Computed values

GeAsSe glass (atomic ratio Ge:As:Se = 33:12:55) | r2SCAN+rVV10 (remark: a learned potential made the glass) | vibrational entropy at 300 K 4.76 k_B per atom | zero-point energy 27.9 meV/atom
Hf-V-Mn compound Hf$_{2}$VMn$_{3}$ (space group P6$_{3}$/mmc, no. 194), double counting: fixed, bands: pbesol, kelvin: 600 | PBEsol+DMFT at 600 K with a fixed double counting | magnetic ions' share of the states at the poorer edge of the gap by DMFT, taken as 0 if there is no gap or a wide band sets it 0.00 % | electronic heat capacity coefficient by DMFT 37.8 mJ/(mol K²)
Y-Pt-Zn-Al compound Y$_{2}$Pt$_{4}$ZnAl$_{3}$ (space group P$\bar{4}$m2, no. 115) | DFT-r2SCAN | energy above hull 23 meV/atom | cohesive energy 5.45 eV/atom | states at Fermi level 0.47 per eV per atom | unenhanced Sommerfeld coefficient 11.0 mJ/(mol K²) | density 10.12 g/cm³ | formation energy with spin-orbit coupling -1.113 eV/atom
Y-Ni-Cu compound Y$_{2}$Ni$_{2}$Cu (space group Immm, no. 71) | PBEsol+DMFT | electronic heat capacity coefficient γ 7.610 mJ/(mol K²)